First-principles data

compound; symmetry; functional; net magnetic moment [μB/formula unit]
BaReO3N; P-1; HSE; 0.00
Ti5Sn2C3; R-3m; r²SCAN; 0.00
Rh2CuO4; Fd-3m, #227; GGA-PBE; 0.99
Th3Ga2S2; R-3m; r²SCAN; 0.00